Simulation summary

formula	symmetry	method	remark	magnetic moment per formula unit [μB]
SnFe3Ge2	P6/mmm, no. 191	PBEsol	other calculations of this phase find no net moment	3.38
SrSi (strontium monosilicide)	P21/c, no. 14	r²SCAN	-	0.00
BaBi2O4	P-1, no. 2	r2SCAN+rVV10	-	0.00
Al5Co2MnPtAu	Pm	PBE	another spin order may be lower	1.29
Mo4GaTe4Se4	F-43m, no. 216	PBEsol	doubtful: the smearing may have much effect on the result	0.69
Mo2VWS8	P-6m2, no. 187	HSEsol	another spin order may be lower	0.99
C15 LaOs2	Fd-3m, no. 227	r²SCAN	-	0.00
Sr2CuAsF2	P63/mmc	r²SCAN	-	0.00
Bi2TiTeO8	P-1, no. 2	r²SCAN	-	0.00
Gd2O3 (gadolinia)	P63/mmc, no. 194	r²SCAN	another spin order may be lower	14.0
K2TlUCl8	P2/m, no. 10	r2SCAN+U	-	1.00
Sn2VMo2Se10	P-3m1, no. 164	rVV10	another spin order may be lower	1.13
Heusler MnPd2Ge	Fm-3m	optB86b-vdW	-	4.09
InAsF6	R-3	r²SCAN	-	0.00
Sc3Ni3BeSi2	P-62m	r²SCAN	-	0.00
CeFeC2	Cc, no. 9	r²SCAN	-	0.00
Nb4C2Te3	P-6m2, no. 187	PBE	-	0.00
Mg7Ni3O10	Fdd2, no. 43	r²SCAN	-	2.0
LiBiS2	I41/amd	r2SCAN+rVV10	-	0.00
Mg2CoAuN	P4/mmm, no. 123	r²SCAN	-	0.00
CaRe4B4	P42/n, no. 86	r²SCAN	-	0.00
MnGa2Se4 (manganese gallium selenide)	P-42m, no. 111	r2SCAN+rVV10	-	0.00
LaCo2GeSi	P4/nmm, no. 129	PBE	-	0.31
Ti2MoN4	Cm, no. 8	r²SCAN	-	0.00